First-principles data

DFT (r2SCAN) gives rhombohedral AuScO2 (#166) (at T = 300 K) an intragranular κ_lat along the a axis (grain size 100 nm) of 10 W/(m K), a b-axis κph within one 100 nm crystallite of 10 W/(m K) and a grain-interior phonon thermal conductivity parallel to c at 100 nm grain size of 12 W/(m K). DFT (r2SCAN) predicts that orthorhombic TbBS3 (#33) (at T = 300 K) has an intragranular κ_lat along the a axis (grain size 100 nm) of 1.5 W/(m K), a b-axis κph within one 100 nm crystallite of 1.2 W/(m K) and a grain-interior phonon thermal conductivity parallel to c at 100 nm grain size of 1.6 W/(m K). DFT (r2SCAN) predicts that rhombohedral Mg2ScCr3Se8 (#166) (at T = 300 K) has an intragranular κ_lat along the a axis (grain size 100 nm) of 4.2 W/(m K), a b-axis κph within one 100 nm crystallite of 4.2 W/(m K) and a grain-interior phonon thermal conductivity parallel to c at 100 nm grain size of 4.5 W/(m K). DFT (r2SCAN) predicts that orthorhombic BaDy2O4 (#62) (at T = 300 K) has an intragranular κ_lat along the a axis (grain size 100 nm) of 2.8 W/(m K), a b-axis κph within one 100 nm crystallite of 6.7 W/(m K) and a grain-interior phonon thermal conductivity parallel to c at 100 nm grain size of 2.4 W/(m K). DFT (r2SCAN) gives rhombohedral LaSb5O12 (#166) (at T = 600 K) an intragranular κ_lat along the a axis (grain size 100 nm) of 2.6 W/(m K), a b-axis κph within one 100 nm crystallite of 2.6 W/(m K) and a grain-interior phonon thermal conductivity parallel to c at 100 nm grain size of 1.5 W/(m K). r2SCAN+rVV10 predicts that CsAgUTe3 (Cmcm) (at 300 K) has an intragranular κ_lat along the a axis (grain size 100 nm) of 1.2 W/(m K), a b-axis κph within one 100 nm crystallite of 0.43 W/(m K) and a grain-interior phonon thermal conductivity parallel to c at 100 nm grain size of 1.3 W/(m K). DFT (r2SCAN) predicts that double perovskite Ca2ScSbO6 (at T = 300 K) has an intragranular κ_lat along the a axis (grain size 100 nm) of 4.5 W/(m K), a b-axis κph within one 100 nm crystallite of 4.6 W/(m K) and a grain-interior phonon thermal conductivity parallel to c at 100 nm grain size of 4.9 W/(m K). r2SCAN+rVV10 predicts that monoclinic Ba2AsP (#8) (at T = 600 K) has an intragranular κ_lat along the a axis (grain size 100 nm) of 1.3 W/(m K), a b-axis κph within one 100 nm crystallite of 1.3 W/(m K) and a grain-interior phonon thermal conductivity parallel to c at 100 nm grain size of 0.80 W/(m K). r2SCAN+U gives rhombohedral BaNiMo2O8 (#148) (at T = 600 K) an intragranular κ_lat along the a axis (grain size 100 nm) of 1.1 W/(m K), a b-axis κph within one 100 nm crystallite of 1.1 W/(m K) and a grain-interior phonon thermal conductivity parallel to c at 100 nm grain size of 0.81 W/(m K). DFT (r2SCAN) gives tetragonal MgCdS2 (#115) (at T = 300 K) an intragranular κ_lat along the a axis (grain size 100 nm) of 7.3 W/(m K), a b-axis κph within one 100 nm crystallite of 7.3 W/(m K) and a grain-interior phonon thermal conductivity parallel to c at 100 nm grain size of 3.6 W/(m K). DFT (r2SCAN) predicts that monoclinic BaLa2(Te3O8)(TeO3)2 (#15) (at T = 300 K) has an intragranular κ_lat along the a axis (grain size 100 nm) of 0.77 W/(m K), a b-axis κph within one 100 nm crystallite of 0.84 W/(m K) and a grain-interior phonon thermal conductivity parallel to c at 100 nm grain size of 1.1 W/(m K). r2SCAN+U gives rhombohedral CoAlO3 (#148) (at T = 300 K) an intragranular κ_lat along the a axis (grain size 100 nm) of 23 W/(m K), a b-axis κph within one 100 nm crystallite of 23 W/(m K) and a grain-interior phonon thermal conductivity parallel to c at 100 nm grain size of 20 W/(m K). DFT (r2SCAN) predicts that monoclinic K2ZrF6 (#15) (at T = 300 K) has an intragranular κ_lat along the a axis (grain size 100 nm) of 1.3 W/(m K), a b-axis κph within one 100 nm crystallite of 0.82 W/(m K) and a grain-interior phonon thermal conductivity parallel to c at 100 nm grain size of 1.4 W/(m K). DFT (r2SCAN) predicts that orthorhombic Sr2Ge (#62) (at T = 600 K) has an intragranular κ_lat along the a axis (grain size 100 nm) of 0.63 W/(m K), a b-axis κph within one 100 nm crystallite of 0.64 W/(m K) and a grain-interior phonon thermal conductivity parallel to c at 100 nm grain size of 0.68 W/(m K). r2SCAN+rVV10 gives orthorhombic BaSnS3 (#62) (at T = 300 K) an intragranular κ_lat along the a axis (grain size 100 nm) of 1.5 W/(m K), a b-axis κph within one 100 nm crystallite of 2.8 W/(m K) and a grain-interior phonon thermal conductivity parallel to c at 100 nm grain size of 1.4 W/(m K). DFT (r2SCAN) predicts that monoclinic Sr2LaPtO6 (#14) (at T = 600 K) has an intragranular κ_lat along the a axis (grain size 100 nm) of 1.2 W/(m K), a b-axis κph within one 100 nm crystallite of 1.2 W/(m K) and a grain-interior phonon thermal conductivity parallel to c at 100 nm grain size of 1.2 W/(m K). DFT (r2SCAN) predicts that tetragonal MgGa2SiAs4 (#121) (at T = 300 K) has an intragranular κ_lat along the a axis (grain size 100 nm) of 8.3 W/(m K), a b-axis κph within one 100 nm crystallite of 8.3 W/(m K) and a grain-interior phonon thermal conductivity parallel to c at 100 nm grain size of 7.2 W/(m K). r2SCAN+rVV10 gives monoclinic PbSe (#8) (at T = 300 K) an intragranular κ_lat along the a axis (grain size 100 nm) of 0.52 W/(m K), a b-axis κph within one 100 nm crystallite of 0.81 W/(m K) and a grain-interior phonon thermal conductivity parallel to c at 100 nm grain size of 0.62 W/(m K). DFT (r2SCAN) predicts that hexagonal Nd4MnOSe6 (#186) (at T = 300 K) has an intragranular κ_lat along the a axis (grain size 100 nm) of 0.45 W/(m K), a b-axis κph within one 100 nm crystallite of 0.45 W/(m K) and a grain-interior phonon thermal conductivity parallel to c at 100 nm grain size of 0.59 W/(m K). DFT (r2SCAN) predicts that trigonal Ba6PtRu2O12Cl2 (#164) (at T = 300 K) has an intragranular κ_lat along the a axis (grain size 100 nm) of 1.2 W/(m K), a b-axis κph within one 100 nm crystallite of 1.2 W/(m K) and a grain-interior phonon thermal conductivity parallel to c at 100 nm grain size of 0.60 W/(m K). DFT (r2SCAN) predicts that monoclinic Ag2Al2TeS3 (#5) (at T = 300 K) has an intragranular κ_lat along the a axis (grain size 100 nm) of 0.69 W/(m K), a b-axis κph within one 100 nm crystallite of 0.59 W/(m K) and a grain-interior phonon thermal conductivity parallel to c at 100 nm grain size of 0.64 W/(m K). DFT (r2SCAN) gives rhombohedral Sr3MgPdO6 (#167) (at T = 300 K) an intragranular κ_lat along the a axis (grain size 100 nm) of 3.4 W/(m K), a b-axis κph within one 100 nm crystallite of 3.4 W/(m K) and a grain-interior phonon thermal conductivity parallel to c at 100 nm grain size of 5.0 W/(m K). r2SCAN+U predicts that monoclinic CaFeO2Cl (#12) (at T = 600 K) has an intragranular κ_lat along the a axis (grain size 100 nm) of 2.3 W/(m K), a b-axis κph within one 100 nm crystallite of 3.1 W/(m K) and a grain-interior phonon thermal conductivity parallel to c at 100 nm grain size of 1.1 W/(m K). DFT (r2SCAN) predicts that rhombohedral Ba3Mo2O9 (#167) (at T = 300 K) has an intragranular κ_lat along the a axis (grain size 100 nm) of 1.0 W/(m K), a b-axis κph within one 100 nm crystallite of 1.0 W/(m K) and a grain-interior phonon thermal conductivity parallel to c at 100 nm grain size of 1.3 W/(m K). r2SCAN+rVV10 gives monoclinic Ag2ZnSnTeS3 (#8) (at T = 300 K) an intragranular κ_lat along the a axis (grain size 100 nm) of 0.71 W/(m K), a b-axis κph within one 100 nm crystallite of 0.83 W/(m K) and a grain-interior phonon thermal conductivity parallel to c at 100 nm grain size of 0.54 W/(m K). r2SCAN+rVV10 predicts that AgAl5Te8 (P-42m) (at 300 K) has an intragranular κ_lat along the a axis (grain size 100 nm) of 2.4 W/(m K), a b-axis κph within one 100 nm crystallite of 2.4 W/(m K) and a grain-interior phonon thermal conductivity parallel to c at 100 nm grain size of 0.56 W/(m K). DFT (r2SCAN) gives SrMoN3 (P1) (at 600 K) an intragranular κ_lat along the a axis (grain size 100 nm) of 2.7 W/(m K), a b-axis κph within one 100 nm crystallite of 1.8 W/(m K) and a grain-interior phonon thermal conductivity parallel to c at 100 nm grain size of 1.7 W/(m K). DFT (r2SCAN) gives BaNd2Sc2O7 (P42/mnm) (at 600 K) an intragranular κ_lat along the a axis (grain size 100 nm) of 2.0 W/(m K), a b-axis κph within one 100 nm crystallite of 2.0 W/(m K) and a grain-interior phonon thermal conductivity parallel to c at 100 nm grain size of 1.8 W/(m K). DFT (r2SCAN) predicts that monoclinic Pd2P2O7 (#15) (at T = 300 K) has an intragranular κ_lat along the a axis (grain size 100 nm) of 5.5 W/(m K), a b-axis κph within one 100 nm crystallite of 3.3 W/(m K) and a grain-interior phonon thermal conductivity parallel to c at 100 nm grain size of 3.8 W/(m K). r2SCAN+U predicts that monoclinic Cu2NiGeO4 (#10) (at T = 600 K) has an intragranular κ_lat along the a axis (grain size 100 nm) of 5.2 W/(m K), a b-axis κph within one 100 nm crystallite of 5.6 W/(m K) and a grain-interior phonon thermal conductivity parallel to c at 100 nm grain size of 8.8 W/(m K). r2SCAN+rVV10 gives monoclinic GeAsP (#4) (at T = 600 K) an intragranular κ_lat along the a axis (grain size 100 nm) of 4.5 W/(m K), a b-axis κph within one 100 nm crystallite of 5.0 W/(m K) and a grain-interior phonon thermal conductivity parallel to c at 100 nm grain size of 0.94 W/(m K). r2SCAN+U predicts that trigonal K4MnMo4O15 (#147) (at T = 300 K) has an intragranular κ_lat along the a axis (grain size 100 nm) of 0.93 W/(m K), a b-axis κph within one 100 nm crystallite of 0.93 W/(m K) and a grain-interior phonon thermal conductivity parallel to c at 100 nm grain size of 0.71 W/(m K).